According to SCC-DFTB+LJ (tight binding), C18H10S4 (P-1) has an electron band mass of 2.84 m_e.
At the DFT (r2SCAN) level, M′-TaNdO4 shows an electron band mass of 1.50 m_e.
At the r2SCAN+D3(BJ) level, GaInS3 (Cmc21) (under uniaxial strain of +0.5% in the [001] direction) shows an electron band mass of 0.24 m_e.
At the r2SCAN+U+rVV10 level, CdCl2-type MnCl2 shows an electron band mass of 1.80 m_e.
At the DFT (r2SCAN) level, CeZr2N4 (R-3m) shows an electron band mass of 13.00 m_e.
According to r2SCAN+rVV10, Rb2GeO2Se (C2/m) has an electron band mass of 0.41 m_e.
According to DFT (r2SCAN), SrNa4F6 (R-3c) has an electron band mass of 0.67 m_e.
At the DFT (r2SCAN) level, LiMoO6P (P21/c) shows an electron band mass of 7.10 m_e.
According to r2SCAN+rVV10, C12H16N2NiO8 (P-1) has an electron band mass of 12.00 m_e.
At the DFT (r2SCAN) level, LiAcO(TeO3) (P21/m) shows an electron band mass of 4.00 m_e.
According to DFT (LDA), half-Heusler CoTiAs has an electron band mass of 0.99 m_e.
At the r2SCAN+rVV10 level, Cs3HClF (P21/m) shows an electron band mass of 3.10 m_e.
According to r2SCAN+D3(BJ), RbBrF2 (P63/mmc) has an electron band mass of 1.14 m_e.
According to DFT (r2SCAN), monoclinic Bi2Te4O11 has an electron band mass of 1.60 m_e.
At the DFT (LDA) level, Sc2Ca3O6 (I4/mmm) shows an electron band mass of 1.47 m_e.
At the r2SCAN+rVV10 level, C7H7KO6S (P-1) shows an electron band mass of 7.50 m_e.
According to SCAN, Ga2Si4O11 (P-1) has an electron band mass of 0.51 m_e.
According to LMBJ, Ta2O5 (P-1) (constrained to the V2O5 lattice) has an electron band mass of 1.38 m_e.
At the DFT (r2SCAN) level, CaCF (C2/m) shows an electron band mass of 0.93 m_e.
At the r2SCAN+rVV10 level, C14H18BrNO4S (P21) shows an electron band mass of 32.00 m_e.
According to r2SCAN+D3(BJ), C3H5NTe2 (P-1) (under 4 GPa) has an electron band mass of 1.23 m_e.
At the DFT (r2SCAN) level, BiLa3O7 (Cmcm) shows an electron band mass of 0.89 m_e.
According to r2SCAN+rVV10, C12H6O2S2 (P21/c) has an electron band mass of 11.00 m_e.
According to SCAN, NaGeBiTe3 (P3m1) (+2% uniaxial deformation along [0001], cell otherwise fixed) has an electron band mass of 0.18 m_e.
At the PBEsol+D3 level, Zn2OCl2 (P-3m1) shows an electron band mass of 0.29 m_e.
At the r2SCAN+D4 level, ZnBa3O4 (R-3c) shows an electron band mass of 0.94 m_e.
At the SCAN level, Rb2InGaS4 (P2/m) shows an electron band mass of 0.29 m_e.
According to r2SCAN+rVV10, CuAlBr3Cl (P1) has an electron band mass of 0.37 m_e.
According to DFT (r2SCAN), TiZnBi2O6 (Amm2) has an electron band mass of 0.50 m_e.
At the DFT (r2SCAN) level, CaBa3Sb2O9 (P-3m1) shows an electron band mass of 0.33 m_e.
According to DFT (r2SCAN), ordered Ba0.5Sr1.5MgSb2 (Cm) has an electron band mass of 0.34 m_e.
At the rev-vdW-DF2 level, MoH3F3 (R3m) (under 8 GPa) shows an electron band mass of 2.52 m_e.